Calculated properties

## NaTlReCl6 [No. 163]
r2SCAN+rVV10 results
electric field gradient Vzz at Re: -0.49 ×10²¹ V/m²
asymmetry parameter η of the Re EFG tensor: 0.29
Re quadrupolar coupling magnitude: 22.8 MHz
Re NQR frequency ν_NQR (highest line): 6.74 MHz
electric field gradient Vzz at Cl: 15.2 ×10²¹ V/m²
asymmetry parameter η of the Cl EFG tensor: 0.18

## Ca3Zn2Sn3 [No. 63]
DFT-r2SCAN results
heat of formation: -0.59 eV atom⁻¹

## Ba2IrCuN [No. 123]
r2SCAN+rVV10 results
heat of formation: -0.43 eV atom⁻¹

## K2Al2S3Te [C2]
DFT-r2SCAN results
average electron effective mass: 0.32 m0

## TeSe [No. 59]
r2SCAN+rVV10 results
number of 5s electrons per tellurium atom in filled states: 1.9
band center ε_5s − EF of occupied Te states: -11.07 eV
number of 5p electrons per tellurium atom in filled states: 3.8
band center ε_5p − EF of occupied Te states: -2.81 eV
number of 4p electrons per selenium atom in filled states: 4.3
band center ε_4p − EF of occupied Se states: -3.16 eV

## MgZn3O4 [Pmn21]
DFT-r2SCAN results
hole effective mass along the a axis: 2.2 m0
hole mass along the b-axis: 2.6 m0
hole effective mass along c: 3.3 m0

## Li2ZnGeO4 [No. 7], at T = 300 K
DFT-r2SCAN results
κL along a in a single 100 nm grain: 8.0 W/(m K)
b-axis κph within one 100 nm crystallite: 6.2 W/(m K)
lattice thermal conductivity along the c axis within a single 100 nm grain: 6.8 W/(m K)

## LiCd2MoF8 [Cmmm]
r2SCAN+U results
saturation magnetization: 0.21 T